DFT results

r2SCAN+rVV10 predicts that rhombohedral Cs₂KScCl₆ in R3, No. 146 has a cesium p-band centre (occupied states only) of -5.93 eV.